Pd3WS3Se2 in Cm by r2SCAN+D3(BJ)+SOC → volume of the unit cell 335.9 Å³, number of atoms in the cell 18, volume per atom 18.66 Å³
Sc2O2S in P63/mmc by rev-vdW-DF2 → volume of the unit cell 134.7 Å³, number of atoms in the cell 10, volume per atom 13.47 Å³
sodium chromium fluoride (Na2CrF4) in P21/c by r2SCAN+rVV10 → volume of the unit cell (Z = 2) 173.5 Å³
Rh2CoSb in I4/mmm by DFT-PBE → volume of the unit cell (8 atoms) 118.4 Å³
lead zirconium titanium oxide (Pb4Zr3TiO12) in Pm by hybrid DFT (HSE06) → volume of the unit cell 282.8 Å³, number of atoms in the cell 20
Ga6P3SbAs2 in Pm by MACE-MPA-0 (machine-learned potential) → volume of the unit cell (12 atoms) 277.0 Å³
bismuth fluoride (BiF5) in C2221 by r2SCAN+D4 → volume of the unit cell (Z = 4) 344.9 Å³
barium manganese chloride (Ba2MnCl6) in R-3 by r2SCAN+U → volume of the unit cell (hexagonal axes) 736.6 Å³, number of atoms in the cell 27
Y2PtPdBi2 intermetallic in R3m by DFT-PBE → volume of the unit cell (hexagonal axes) 462.5 Å³, number of formula units Z 3
MnAg2 intermetallic in P4/nmm by hybrid DFT (HSE06) (remark: not the ground state; doubtful) → volume of the unit cell 106.9 Å³, number of atoms in the cell 6
molybdenum phosphide (MoP2) in P-6m2 by PET-OMAD-S (machine-learned potential) → volume of the unit cell (Z = 1) 47.73 Å³
L12-ordered Au3Ag by DFT (r2SCAN) → volume of the unit cell 70.63 Å³, number of atoms in the cell 4
Pd3Au3Ag3In4Sn2 in R3 by DFT-PBEsol → volume of the unit cell (hexagonal axes) 883.4 Å³, number of atoms in the cell 45
titanium gallium silicide (Ti2GaSi) in P63/mmc by DFT-PBE → volume of the unit cell 138.9 Å³, number of formula units Z 2, volume per atom 17.36 Å³
CsCl-type MgPd in Pm-3m by DFT (r2SCAN) → volume of the unit cell 31.40 Å³, number of formula units Z 1
LiPuOSe in P4/nmm by DFT (r2SCAN) → volume of the unit cell (8 atoms) 142.8 Å³
manganese rhodium phosphide (Mn2Rh3P) in P-3m1 by DFT (r2SCAN) → volume of the unit cell (6 atoms) 82.20 Å³, volume per atom 13.70 Å³
Hg in P6/mmm by DFT-PBE → volume of the unit cell 88.75 Å³, number of atoms in the cell 3
barium strontium tungsten selenide (Ba2SrWSe6) in C2/m by PET-MAD-S 1.6 (machine-learned potential) → volume of the unit cell (Z = 2) 604.8 Å³
BaPd3Au2 intermetallic in P6/mmm by DFT (r2SCAN) → volume of the unit cell 123.1 Å³, number of formula units Z 1
Fe2Co3Pd3 intermetallic in Fmmm by MACE-MPA-0 (machine-learned potential) → volume of the unit cell (32 atoms) 422.3 Å³
MgCu2-type HfMo2 by SCAN → volume of the unit cell 423.6 Å³, number of formula units Z 8
potassium niobium vanadium oxide (K2NbVO6) in Amm2 by DFT (r2SCAN) → volume of the unit cell (20 atoms) 255.6 Å³
BS in P-3c1 by rev-vdW-DF2 → volume of the unit cell 793.0 Å³, number of atoms in the cell 56, volume per atom 14.16 Å³